Computed values

Ag2MgSnTe4 [I-42m], electrons by HSE06 + spin-orbit coupling -> max. power factor/τ (Seebeck magnitude ≥ 100 μV/K, T = 300 K) 1.6 ×10¹⁰ W/(m K² s)
Ag$_2$BeSnTe$_4$ [I-42m], hole transport by r2SCAN + spin-orbit coupling (remark: The undoped crystal's own electrons and holes change the coefficient by 10 μV/K or more up to 10²⁰ per cm³ at 300 K, up to 10²⁰ at 600 K and up to 10²¹ at 900 K, and the second set's often at heavier doping and lower temperature too. Those values, of which some even have their sign reversed, hang on the overlap, and on giving electrons and holes the same relaxation time. r2SCAN can close a real gap) -> maximum S²σ/τ at 300 K 8.8 ×10¹⁰ W/(m K² s), maximum S²σ/τ at 600 K 26 ×10¹⁰ W/(m K² s), maximum S²σ/τ at 900 K 41 ×10¹⁰ W/(m K² s)